First-principles data

non-crystalline Hf₀.₇Sc₀.₃O₀.₇₄N₀.₇₄ was studied in r2SCAN+rVV10 (remark: a learned potential made the glass), where its electronic dielectric constant equals 5.96 and its static dielectric constant equals 24.7.

Within r2SCAN+rVV10, non-crystalline Si₀.₈₄Mg₀.₁₆O₀.₇₅₄N₀.₇₂₄ (remark: a learned potential made the glass) is found to have an electronic dielectric constant of 3.17 and a static dielectric constant of 7.46.

Within r2SCAN+rVV10, non-crystalline Sb₄₀Se₄₇S₁₃ (remark: a learned potential made the glass) is found to have an electronic dielectric constant of 10.5 and a static dielectric constant of 36.3.

Within r2SCAN+rVV10, amorphous Hf82Al18 oxynitride with 14% N (remark: a learned potential made the glass) is found to have an electronic dielectric constant of 4.55 and a static dielectric constant of 20.1.

Within r2SCAN+rVV10, non-crystalline Ge₁₂As₁₅Te₁₀Se₆₃ (remark: a learned potential made the glass) is found to have an electronic dielectric constant of 7.65 and a static dielectric constant of 10.3.

Within r2SCAN+rVV10, non-crystalline Si₀.₅₄Mg₀.₄B₀.₀₆O₀.₈₆₉N₀.₄₆₈ (remark: a learned potential made the glass) is found to have an electronic dielectric constant of 3.03 and a static dielectric constant of 7.84.

amorphous Si70Al30 oxide was studied in r2SCAN+rVV10 (remark: a learned potential made the glass), where its electronic dielectric constant equals 2.29 and its static dielectric constant equals 4.71.

Within r2SCAN+rVV10, non-crystalline (ZrO₂)₀.₅₅₆(HfO₂)₀.₃₃₃(La₂O₃)₀.₁₁₁ (remark: a learned potential made the glass) is found to have an electronic dielectric constant of 4.49 and a static dielectric constant of 25.1.